orthorhombic AgKO2 (Cmcm); r²SCAN; total energy with respect to the Pmmm structure 5.62 meV/atom